DFT results

Calculations on lithium tetraselenophosphate in P-43m, #215 with r2SCAN+rVV10 yield a bulk modulus of 10 GPa.
With r2SCAN+U, we obtain for Ni6O7 in P-1 a bulk modulus of 176 GPa.
Calculations on the O_F defect in lithium hexafluoroarsenate in R-3, #148 with r2SCAN with HSE06 band edges yield an emission width at 300 K (hole capture at charge -1) of 0.92 eV.
Calculations on the La_Ga defect in orthorhombic perovskite lanthanum gallate with r2SCAN with HSE06 band edges yield a transition level above valence band (+1/0) of 0.95 eV and a transition level below conduction band (+1/0) of 4.46 eV.